{"compound": "NbBr5", "space_group": "P-1, no. 2", "method": "r²SCAN+rVV10", "vibrational entropy (50 K) [J/(mol K)]": 55.8, "vibrational entropy (100 K) [J/(mol K)]": 120.6, "vibrational entropy (200 K) [J/(mol K)]": 207.6, "vibrational entropy (298 K) [J/(mol K)]": 264.0, "vibrational entropy (600 K) [J/(mol K)]": 366.0, "vibrational entropy (1000 K) [J/(mol K)]": 442.2, "expt.": "NbBr5 (phase not stated): standard entropy 258.8 J/(mol K) (298 K)"}